Calculated properties

Hf2ON2 (P1)
functional: r2SCAN
pressure coefficient of the band gap dE_g/dP: -6.3 meV/GPa
calculated V(dE_g/dV): 1.42 eV
calculated rate of change of the minimum vertical gap with the natural logarithm of volume: 1.07 eV
inverse volume compressibility: 225 GPa

KHTeOF4 (P21), electrons
functional: r2SCAN+SOC
Seebeck coefficient at 900 K and a carrier concentration of 1e+18 cm⁻³: -714 uV/K
Seebeck coefficient at 900 K and a carrier concentration of 1e+19 cm⁻³: -515 uV/K
Seebeck coefficient at 900 K and a carrier concentration of 1e+20 cm⁻³: -319 uV/K
Seebeck coefficient at 900 K and a carrier concentration of 1e+21 cm⁻³: -136 uV/K

Sc3Fe7Al2 (R-3m)
functional: r2SCAN
on-site magnetic moment m_Al: -0.13 Bohr magnetons

ScHf4N5(0001) surface (R-3m), terminated by a half-occupied layer of Sc over N
functional: r2SCAN
surface formation energy: 2.74 J m⁻²

C9H7BrCuN3O2 (P-1), (103) surface, ending in 2 H (out of C3H2) over O (out of O2NH), C2NHBr (out of C3N2HBr), half a plane of C, CN (out of C3N2HBr), ONH (out of O2NH), 3 C (out of C3H2) and CuH
functional: r2SCAN+rVV10
ESS − EV (filled surface states): 0.20 eV
azimuthally averaged tensile surface stress: 0.0 N/m

Ca2AlGa3Te8 (Pm)
functional: PBEsol
remark: doubtful
average electronic part of the relative permittivity: 10.64
mean long-wavelength refractive index: 3.261

Y4Sb2PS (P2/m)
functional: r2SCAN+rVV10
real part of the dielectric function at 633 nm: 7.2
ε″(633 nm): 8.3

HfMo2 (I4/mmm)
functional: r2SCAN
N(EF) including spin-orbit coupling: 0.63 per eV per atom